First-principles data

| Crystal | Space group | Method | Result |
|---|---|---|---|
| ordered Mg0.25Hg0.75Te | P-43m | DFT-LDA | cell volume (8 atoms) 266.5 Å³ |
| SnSb2O6 | R3 | SevenNet-l3i5 (machine-learned potential) | cell volume (hexagonal axes, 27 atoms) 422.0 Å³ |
| CsCl-type GdRh | - | DFT-LDA | cell volume (Z = 1) 38.20 Å³ |
| La2Rh5Ge4 | Fmmm | r2SCAN meta-GGA | cell volume (44 atoms) 820.2 Å³ |
| ordered In0.75Ga0.25As0.5Sb0.5 | Pmm2 | PET-OMAD-S (machine-learned potential) | cell volume 238.7 Å³; number of atoms in the cell 8; volume per atom 29.84 Å³ |
| Sr7Ru12O36(O2)2 | C2/m | r2SCAN meta-GGA | cell volume 1658 Å³; number of atoms in the cell 118 |
| Fe2Co | C2/m | HSE12s | cell volume (6 atoms) 74.64 Å³ |
| ScZnInO4 | R3m | rev-vdW-DF2 | cell volume (hexagonal axes) 272.4 Å³; number of formula units Z 3 |
| TiRuV4W2O20 | Pm | r2SCAN+rVV10 | cell volume 419.7 Å³; number of atoms in the cell 28 |
| PdCu4In3 | P3m1 | r2SCAN meta-GGA | cell volume (8 atoms) 135.2 Å³ |
| Sc2InN3 | C2/m | PET-OMAD-S (machine-learned potential) | cell volume (Z = 4) 278.9 Å³ |
| matlockite-type lead fluorobromide | - | r2SCANh | cell volume (6 atoms) 134.6 Å³ |
| Ca2GeSe3 | P-3m1 | PET-OMAD-S (machine-learned potential) | cell volume 145.7 Å³; number of formula units Z 1 |
| NaLa6OsI12 | R-3 | r2SCAN+rVV10 | cell volume (hexagonal axes, Z = 3) 2480 Å³ |
| C2H6N10O2 | P-1 | rVV10 | cell volume (Z = 1) 175.9 Å³ |
| W3MoS3Se5 | P3m1 | HSE06+D3(BJ) | cell volume 216.7 Å³; number of formula units Z 1 |